DFT results

Calculations on (HCl)2(Br2) (P-1, no. 2) with r²SCAN + spin-orbit coupling yield a VB spin splitting of 0.00 meV, a k-linear spin-splitting coefficient of the valence band of 0.00 eV Å, a spin splitting of the conduction band of 0.00 meV and a SOC-induced spin-splitting parameter α (conduction band) of 0.00 eV Å.